Calculated properties

## cubic SnRh₂Y in No. 225
r2SCAN results
avg. spin mag. moment per Rh (own + induced): 0.37 μ_B

## monoclinic MnNiCl₄ in No. 10
r2SCAN+U+rVV10 results
avg. spin mag. moment per Ni (own + induced): 2 μ_B
avg. spin mag. moment per Mn (own + induced): 5 μ_B

## trigonal Ni₃Si₂O₉H₄ in No. 157
r2SCAN+U+rVV10 results
avg. spin mag. moment per Ni (own + induced): 2 μ_B

## monoclinic HfCrCa₂O₆ in No. 14
r2SCAN+U results
avg. spin mag. moment per Cr (own + induced): 2 μ_B

## trigonal Os₂NiSr₃O₉ in No. 164
r2SCAN results
avg. spin mag. moment per Ni (own + induced): 1.93 μ_B
avg. spin mag. moment per Os (own + induced): 2.52 μ_B

## orthorhombic Al₂FeTeO₈ in No. 65
r2SCAN+U results
avg. spin mag. moment per Fe (own + induced): 2 μ_B

## Cs4AgCd3F12 in I4/mmm
r2SCAN results
avg. spin mag. moment per Ag (own + induced): 1 μ_B